Calculated properties

PBEsol on HSE06 bands + spin-orbit coupling gives positive charge carriers (holes) in chalcopyrite CuBS2 (remark: The power factor isn't converged with the carriers' mesh of wavevectors) a drift mobility at 300 K (a) of 330 cm²/(V s) and a drift mobility at 300 K (c) of 450 cm²/(V s).